DFT results

Zn8Cu9Y2 (space group No. 166)
functional: r2SCAN
compression modulus: 116 GPa

GaRhTh (space group No. 189)
functional: r2SCAN
compression modulus: 127 GPa

GaCr6MgLiC3 (space group No. 40)
functional: r2SCAN
compression modulus: 93 GPa

SrB2Se4 (space group No. 14)
functional: r2SCAN
compression modulus: 41 GPa

Zr3BTe (space group No. 63)
functional: r2SCAN
compression modulus: 123 GPa

Ni3CoY2Ge4 (space group No. 115)
functional: r2SCAN
compression modulus: 131 GPa

Pt2Pd3Mn3 (space group No. 65)
functional: r2SCAN
compression modulus: 167 GPa

La2YS3 (space group P-3m1)
functional: r2SCAN
compression modulus: 88 GPa